Computed values

1. La$_{4}$Sn$_{2}$P (space group C2/m): r²SCAN principal component of the electric field gradient at the tin site 18.6 ×10²¹ V/m², asymmetry parameter of the electric field gradient at Sn 0.45, principal component of the electric field gradient at the phosphorus site 2.10 ×10²¹ V/m², asymmetry parameter of the electric field gradient at P 0.20
2. BiO2 (space group Pmc21): r²SCAN electron m* (∥ a) 0.61 m_0, electron effective mass along [001] 1.6 m_0, effective electron mass in the b direction 11 m_0
3. CsGdSe$_{2}$ (space group R$\bar{3}$m): r2SCAN+rVV10 hull distance 0.0 meV/atom, cohesive energy per atom 4.63 eV per atom, density 5.70 g/cm³
4. MnAl$_{2}$ (space group P4/mmm): AM05 net magnetization 0.44 μB per atom
5. SrPbTi$_{2}$O$_{6}$ (space group Pmm2): GGA-PBEsol mean atomic volume 12.1 Å³ per atom
6. NbNi$_{7}$As$_{2}$ (space group I4/mmm): r²SCAN real part of the dielectric function at 633 nm -6.0, ε″(633 nm) 27
7. K$_{2}$SrCd$_{2}$S$_{4}$ (space group C2/m): r2SCAN+rVV10 hull distance 32 meV/atom, cohesive energy per atom 3.45 eV per atom, density 3.56 g/cm³
8. La6Ni2N (space group P21/c): r²SCAN plasma frequency ω$_{p}$ 1.72 eV, rms band velocity at the Fermi level 1.98 ×10⁵ m/s, λ × ρ$_{0}$ 35.5 ×10⁻¹⁶ Ω m², min. plasma freq. 1.58 eV, maximum plasma frequency 1.83 eV, resistivity × MFP along the best axis 32.6 ×10⁻¹⁶ Ω m²
9. KMg6Hf11Cd3ZnB30 (space group #157): r²SCAN formation energy -0.68 eV per atom
10. Ba$_{2}$InO$_{3}$Br (space group P4/nmm): r²SCAN avg. Bader vol. (Ba) 24.3 Å^3, avg. Bader vol. (In) 12.4 Å^3, avg. Bader vol. (O) 15.3 Å^3, avg. Bader vol. (Br) 34.9 Å^3
11. LaCuOTe (space group P4/nmm), mobile electrons: HSE06 with spin–orbit coupling maximum power factor divided by relaxation time at 300 K 23 ×10¹⁰ W/(m K² s), maximum power factor divided by relaxation time at 600 K 55 ×10¹⁰ W/(m K² s), maximum power factor divided by relaxation time at 900 K 80 ×10¹⁰ W/(m K² s)
12. C$_{13}$H$_{16}$O (space group Cc): r2SCAN+rVV10 bulk modulus divided by modulus of rigidity 1.90, longitudinal acoustic velocity 4.11 km s⁻¹, shear wave velocity 2.29 km s⁻¹, v$_{m}$ 2.55 km s⁻¹, Debye temperature 377 K, κ$_{min}$ 1.2 W m⁻¹ K⁻¹
13. HfIr$_{6}$Al$_{5}$ (space group Immm): r²SCAN formation energy -1.01 eV per atom
14. AgGa$_{7}$Al$_{3}$ (space group P3m1): r²SCAN Al 3p electron count per atom (filled states) 2.0, occupied Al 3p band centre relative to E$_{F}$ -4.29 eV
15. ScZrFe$_{2}$Si$_{2}$C (space group Cm): r²SCAN (remark: metallic, and in good metals electrons carry most of the heat) bulk modulus divided by modulus of rigidity 1.36, longitudinal acoustic velocity 6.83 km s⁻¹, shear wave velocity 4.16 km s⁻¹, v$_{m}$ 4.59 km s⁻¹, Debye temperature 572 K, κ$_{min}$ 1.5 W m⁻¹ K⁻¹
16. Cs$_{6}$AlAs$_{3}$ (space group P2$_{1}$/m): r2SCAN+rVV10 principal component of the electric field gradient at the aluminum site 4.73 ×10²¹ V/m², asymmetry parameter of the electric field gradient at Al 0.12, abs(C$_{Q}$) for Al 16.8 MHz, position of the highest-frequency peak in the aluminum NQR spectrum 5.01 MHz